crystal & space group & method & result \\
\hline
Ge2Si5C5Sn2 & No. 160 & MACE-MPA-0 (machine-learned potential) & unit-cell volume (hexagonal axes, 42 atoms) 627.6 Å³ \\
Al5P3As2 & Imm2 & r²SCAN & unit cell volume 427.9 Å³; number of formula units Z 2 \\